[DFT-PBEsol] InGa2P2Sb [I-4m2]: unit cell volume = 294.1 Å³, number of formula units Z = 2
[DFT-PBE] Cs2CuInI6 [Fm-3m]: unit cell volume = 1636 Å³, number of formula units Z = 4, volume per atom = 40.91 Å³
[DFT-PBE] Li8MgMn3Ni4 [P-43m]: unit cell volume (Z = 1) = 213.6 Å³
[DFT (LDA)] V6PtIn [Pm-3]: unit cell volume = 109.2 Å³, number of formula units Z = 1
[DFT-PBE] ZnSnO3 [C2/m]: unit cell volume (20 atoms) = 259.2 Å³, volume per atom = 12.96 Å³
[SevenNet-l3i5 (machine-learned potential)] HfTiNbN3 [I4mm]: unit cell volume = 130.6 Å³, number of formula units Z = 2
[DFT (LDA)] Mo5Ge3 [P6_3/mcm]: unit cell volume (Z = 2) = 235.2 Å³, volume per atom = 14.70 Å³
[r2SCAN-L] ZrRuRhGa [F-43m]: unit cell volume (16 atoms) = 249.1 Å³
[DFT-r2SCAN] YbBeSn [P6_3mc]: unit cell volume = 123.5 Å³, number of atoms in the cell = 6
[PET-OMat-S (machine-learned potential)] MgScCoNi3 [R3m]: unit cell volume (hexagonal axes) = 240.0 Å³, number of atoms in the cell = 18, volume per atom = 13.33 Å³
[PET-MAD-S 1.6 (machine-learned potential)] HfZrCN [P3m1]: unit cell volume = 49.08 Å³, number of atoms in the cell = 4, volume per atom = 12.27 Å³
[revPBE+D3(BJ)] spinel ZnGa2O4: unit cell volume (Z = 8) = 597.6 Å³
[DFT-r2SCAN] Sr2TcO4 [I4/mmm]: unit cell volume = 195.3 Å³, number of formula units Z = 2, volume per atom = 13.95 Å³
[PET-OMAD-S (machine-learned potential)] ordered HgTe0.75Se0.25 [P-43m]: unit cell volume (8 atoms) = 265.4 Å³, volume per atom = 33.18 Å³
[r2SCAN+U] BiFeO4 [Cmmm]: unit cell volume (Z = 2) = 145.1 Å³, volume per atom = 12.09 Å³
[DFT-r2SCAN] BaPt2Ag3 [P6/mmm]: unit cell volume (6 atoms) = 126.3 Å³, volume per atom = 21.05 Å³